Simulation summary

In experiments on MnGeO3 (orthopyroxene (enstatite type), Pbca), the density is 4.777 g/cm³ (X-ray lattice constants). r2SCAN+U predicts that ilmenite-type MnGeO<sub>3</sub> in #148 has a ρ<sub>calc</sub> of 5.57 g/cm3 and an energy above the lowest-energy combination of other phases of -11 meV atom⁻¹.
r²SCAN predicts that Au<sub>2</sub>InGa<sub>2</sub> in #194 has a ρ<sub>calc</sub> of 10.67 g/cm3, an energy above the lowest-energy combination of other phases of -18 meV atom⁻¹, a cohesive energy E<sub>c</sub> of 3.23 eV atom⁻¹ and an electronic DOS g(E<sub>F</sub>) of 0.32 per eV per atom.
r²SCAN predicts that MnAl<sub>2</sub>Si in #194 has a ρ<sub>calc</sub> of 4.17 g/cm3, an energy above the lowest-energy combination of other phases of 58 meV atom⁻¹, a cohesive energy E<sub>c</sub> of 3.96 eV atom⁻¹ and an electronic DOS g(E<sub>F</sub>) of 0.30 per eV per atom.
r²SCAN predicts that ScPd<sub>6</sub>Cu in #225 has a ρ<sub>calc</sub> of 10.36 g/cm3, an energy above the lowest-energy combination of other phases of 55 meV atom⁻¹, a cohesive energy E<sub>c</sub> of 4.50 eV atom⁻¹ and an electronic DOS g(E<sub>F</sub>) of 0.81 per eV per atom.
r2SCAN+rVV10 gives melt-quenched amorphous (SiO<sub>2</sub>)<sub>0.659</sub>(Al<sub>2</sub>O<sub>3</sub>)<sub>0.156</sub>(MgO)<sub>0.185</sub> (remark: a learned potential made the glass) a volumetric mass density of 2.593 g/cm3, a tensile modulus of 82.997 GPa, an average cation coordination number of 4.153, a bond length (mean) of 1.739 Å and a formation energy per atom of -3.007 eV atom⁻¹.
Measurements on Mg2SiO4 (Pnma) find a density of 3.22 g/cm³ (forsterite, specific gravity). r²SCAN gives forsterite (Mg2SiO4) in Pnma a ρ<sub>calc</sub> of 3.25 g/cm3, an energy above the lowest-energy combination of other phases of -27 meV atom⁻¹ and a cohesive energy E<sub>c</sub> of 5.85 eV atom⁻¹.
r²SCAN predicts that CaTi<sub>2</sub>SnO<sub>6</sub> in #38 has a ρ<sub>calc</sub> of 4.54 g/cm3, an energy above the lowest-energy combination of other phases of 39 meV atom⁻¹ and a cohesive energy E<sub>c</sub> of 6.14 eV atom⁻¹.
vdW-DF3-opt2 predicts that Ta3S4 in P63/m has a ρ<sub>calc</sub> of 8.41 g/cm3, an energy above the lowest-energy combination of other phases of 24 meV atom⁻¹ and an electronic DOS g(E<sub>F</sub>) of 0.47 per eV per atom.
In experiments on GaAs (F-43m), the cohesive energy is 155.5 kcal/mol. In experiments on GaAs (cubic, F-43m), the density is 5307 kg/m³ (single crystal). r2SCAN+rVV10 gives 4H-GaAs a ρ<sub>calc</sub> of 5.34 g/cm3, an energy above the lowest-energy combination of other phases of 6 meV atom⁻¹ and a cohesive energy E<sub>c</sub> of 3.48 eV atom⁻¹.
r2SCAN+rVV10 gives melt-quenched amorphous Al<sub>0.41</sub>Sr<sub>0.23</sub>Lu<sub>0.19</sub>Hf<sub>0.17</sub>O<sub>0.813</sub>N<sub>0.438</sub> (remark: a learned potential made the glass) a volumetric mass density of 5.944 g/cm3, a tensile modulus of 111.336 GPa, an average cation coordination number of 5.075, a bond length (mean) of 2.194 Å and a formation energy per atom of -2.688 eV atom⁻¹.
r²SCAN gives VPdSi in Pnma a ρ<sub>calc</sub> of 7.21 g/cm3, an energy above the lowest-energy combination of other phases of 56 meV atom⁻¹, a cohesive energy E<sub>c</sub> of 5.06 eV atom⁻¹ and an electronic DOS g(E<sub>F</sub>) of 0.10 per eV per atom.
r²SCAN predicts that SmHoMn2Fe2Ge2C2 in Cm has a ρ<sub>calc</sub> of 7.96 g/cm3, an energy above the lowest-energy combination of other phases of 58 meV atom⁻¹ and an electronic DOS g(E<sub>F</sub>) of 0.36 per eV per atom.
r²SCAN predicts that Ag<sub>4</sub>In<sub>2</sub>Ga<sub>5</sub> in #71 (remark: elastically unstable) has a ρ<sub>calc</sub> of 7.90 g/cm3.
r²SCAN gives NiPtAg<sub>2</sub> in #99 a ρ<sub>calc</sub> of 12.9 g/cm3.
In experiments on SrPo (Fm-3m), the density is 6.3 g/cm³ (halite type). r2SCAN+rVV10 gives SrPo in Fm-3m a ρ<sub>calc</sub> of 6.23 g/cm3, an energy above the lowest-energy combination of other phases of -368 meV atom⁻¹ and a cohesive energy E<sub>c</sub> of 3.96 eV atom⁻¹.
r2SCAN+rVV10 gives melt-quenched amorphous (SiO<sub>2</sub>)<sub>0.529</sub>(BaO)<sub>0.413</sub>(La<sub>2</sub>O<sub>3</sub>)<sub>0.058</sub> (remark: a learned potential made the glass) a volumetric mass density of 4.341 g/cm3, a tensile modulus of 54.216 GPa, an average cation coordination number of 5.771, a bond length (mean) of 2.355 Å and a formation energy per atom of -3.254 eV atom⁻¹.